Compound; Space group; Method; Remark; Result
NbCoF6; P-1; r2SCAN+U; -; "conventional cell volume 110.6 Å³; number of atoms in the cell 8; volume per atom 13.82 Å³"
P2S2Se; R-3m; HSE06+D3(BJ); -; "volume of the conventional unit cell (hexagonal axes, Z = 3) 266.0 Å³; volume per atom 17.73 Å³"
Ti3Cu5; P4/mmm; r2SCAN; -; "volume of the conventional unit cell 108.1 Å³; number of formula units Z 1; volume per atom 13.51 Å³"
Nb3WC2N2; P3m1; HSE06; -; "volume of the conventional unit cell 85.95 Å³; number of atoms in the cell 8"
SrMgZnGa2; I-4m2; r2SCAN; -; unit-cell volume (Z = 2) 218.8 Å³
C2N4Cl2; P2_1/c; HSE06+D3; -; "cell volume V 258.4 Å³; number of atoms in the cell 16; volume per atom 16.15 Å³"
Sr11Os4O24; I41/a; r2SCAN+rVV10; -; "unit-cell volume 2161 Å³; number of formula units Z 4"
NbSiC2; R3m; PBE; -; "volume of the conventional unit cell (hexagonal axes) 148.7 Å³; number of atoms in the cell 12"
Sc4SbAs3; Pm-3m; r2SCAN+rVV10; -; "volume of the unit cell (8 atoms) 173.0 Å³; volume per atom 21.62 Å³"
PbHgCu2S4; I-42m; r2SCAN; -; "cell volume 355.2 Å³; number of atoms in the cell 16"
NiCo2Si6; Cmmm; MACE-MPA-0 (machine-learned potential); -; "volume of the unit cell (36 atoms) 470.8 Å³; volume per atom 13.08 Å³"
Rh3LiCs2F12; R-3m; r2SCAN; -; unit-cell volume (hexagonal axes, Z = 3) 834.3 Å³
Ru; -; HSE06; -; "unit cell volume 26.39 Å³; number of atoms in the cell 2"
Sn2Au3Ni3; Pm; r2SCAN; -; cell volume V (Z = 1) 126.0 Å³
CdSiP2; I-42d; PET-OMat-S (machine-learned potential); -; "unit cell volume 346.7 Å³; number of formula units Z 4"
Ir3NiZr2Si4; P-4m2; r2SCAN; -; unit cell volume (Z = 1) 152.6 Å³
ScRu2Ga; P4/mmm; r2SCAN; -; unit cell volume (Z = 1) 58.96 Å³
Mg3Pb5O8; Imm2; vdW-DF-C09; doubtful: it relaxed to a cell whose proportions differ from the given one's by over 8%; "conventional cell volume 576.8 Å³; number of formula units Z 2"
Zn5Ni6Ge; Cmmm; r2SCAN; -; "unit-cell volume 279.8 Å³; number of formula units Z 2"
Pb2Ge3Te5; R3m; r2SCAN+rVV10; -; "unit cell volume (hexagonal axes) 895.2 Å³; number of atoms in the cell 30"
Nb2Zr; Cmcm; HSE06; -; "unit cell volume 234.6 Å³; number of atoms in the cell 12; volume per atom 19.55 Å³"
Cu2BiTe2; P6_3/mmc; r2SCAN+rVV10; -; cell volume V (Z = 2) 238.2 Å³
perovskite MnRbF3; Pm-3m; PBEsol; -; cell volume V (Z = 1) 74.33 Å³
Se; P3_121; PBE+D3(BJ); -; unit-cell volume (3 atoms) 73.29 Å³
Al8Pt3Ni; Pm-3m; optB88-vdW; -; "conventional cell volume (12 atoms) 207.6 Å³; volume per atom 17.30 Å³"
IrBa2O6; Fm-3m; HSE06; -; unit cell volume (36 atoms) 548.0 Å³
SrB2O3(OH)2; P21; r2SCAN+rVV10; -; unit cell volume (Z = 2) 172.4 Å³
LiBO2; P21/c; PBEsol; -; "volume of the unit cell 148.1 Å³; number of formula units Z 4"
BaSiO3; R-3m; AM05; -; cell volume V (hexagonal axes, Z = 9) 532.2 Å³
Ba2RuO6; Fm-3m; PBE; -; "cell volume 557.6 Å³; number of formula units Z 4; volume per atom 15.49 Å³"
PbCs2ClI5; I4mm; r2SCAN; -; "unit cell volume 813.0 Å³; number of atoms in the cell 18; volume per atom 45.17 Å³"
Mo3O8; Cmmm; r2SCAN+U; -; "volume of the unit cell 590.9 Å³; number of formula units Z 4; volume per atom 13.43 Å³"